First-principles data

Task: estimate the r2SCAN meta-GGA result for Bi2O3 in P42/nmc.
Answer: electrons per atom (filled shells, Bi 6s) 1.7, band centre from the valence band top (filled shells, Bi 6s) -8.12 eV, electrons per atom (filled shells, Bi 6p) 1.4, band centre from the valence band top (filled shells, Bi 6p) -3.34 eV, electrons per atom (filled shells, O 2p) 5.0 and band centre from the valence band top (filled shells, O 2p) -2.28 eV

Task: estimate the r2SCAN meta-GGA result for La3Y2AlO9 in P3m1 (on the lattice of La3Y2ScO9).
Answer: calculated smallest direct gap 3.031 eV